Cu6TaNbS8 [P-4m2], (001) surface, ending in half a plane of Cu over 4 S, from the bulk band edges / hybrid DFT (HSE06) / surface electron affinity χ: 2.57 eV
quartz-type germanium dioxide, defect pair of a hafnium substitutional on germanium and hydrogen in an interstitial position (Hf$_\text{Ge}$–H$_\text{i}$) / hybrid DFT (HSE06) / total magnetization for charge state q = +1: 0 Bohr magnetons